{"formula": "Pb2TiVS6", "sg": "Pmm2", "xc": "DFT-LDA", "volume of the unit cell (Z = 1) [Å³]": 211.9}
{"formula": "Pd4Co3Fe2", "sg": "C2/m, monoclinic", "xc": "EAM (force field)", "conventional cell volume [Å³]": 234.7, "number of formula units Z": 2, "volume per atom [Å³]": 13.04}
{"formula": "HfSi2O6", "sg": "C222, orthorhombic", "xc": "r2SCAN meta-GGA", "cell volume [Å³]": 302.5, "number of formula units Z": 2}
{"formula": "CoRu3", "sg": "Immm, orthorhombic", "xc": "MACE-MPA-0 (machine-learned potential)", "unit cell volume [Å³]": 107.2, "number of formula units Z": 2}
{"formula": "CuAl2-type NiTa2", "xc": "PET-OMat-S (machine-learned potential)", "conventional cell volume (Z = 4) [Å³]": 187.5, "volume per atom [Å³]": 15.62}
{"formula": "tetragonal scheelite VBiO4", "xc": "PET-MAD-S 1.6 (machine-learned potential)", "cell volume [Å³]": 304.4, "number of atoms in the cell": 24}
{"formula": "Mg3NF3", "sg": "Pm-3m, cubic", "xc": "HSE06 hybrid DFT", "cell volume (Z = 1) [Å³]": 74.69, "volume per atom [Å³]": 10.67}
{"formula": "CoPu2", "sg": "P-62m, hexagonal", "xc": "CHGNet 0.3.0 (machine-learned potential)", "cell volume V [Å³]": 188.7, "number of atoms in the cell": 9}
{"formula": "ScCeBr5", "sg": "P21/m, monoclinic", "xc": "r2SCAN+rVV10", "cell volume V (Z = 2) [Å³]": 399.0}
{"formula": "MgK2GeS4", "sg": "I-42m, tetragonal", "xc": "DFT (PBEsol)", "unit cell volume [Å³]": 369.3, "number of atoms in the cell": 16}
{"formula": "In2Sr3Ge", "sg": "Cmcm, orthorhombic", "xc": "r2SCAN+rVV10", "unit cell volume [Å³]": 795.4, "number of formula units Z": 4, "volume per atom [Å³]": 33.14}
{"formula": "Sc4O4IBr3", "sg": "Cm, monoclinic", "xc": "HSE06+D3(BJ)", "volume of the conventional unit cell [Å³]": 475.2, "number of formula units Z": 2}
{"formula": "ZnSnCaSb2", "sg": "Cmc21, orthorhombic", "xc": "DFT (PBEsol)", "volume of the conventional unit cell (Z = 4) [Å³]": 529.6}
{"formula": "Ni6PtFe", "sg": "Pmm2, orthorhombic", "xc": "DFT (PBEsol)", "unit-cell volume (8 atoms) [Å³]": 89.34}
{"formula": "RuCu2BiO6", "sg": "C2/c, monoclinic", "xc": "r2SCAN meta-GGA", "volume of the unit cell [Å³]": 508.4, "number of atoms in the cell": 40}
{"formula": "BiSbSeTe2", "sg": "R3m, rhombohedral", "xc": "MACE-MPA-0+D3(BJ) (machine-learned potential)", "cell volume V (hexagonal axes, Z = 3) [Å³]": 462.9}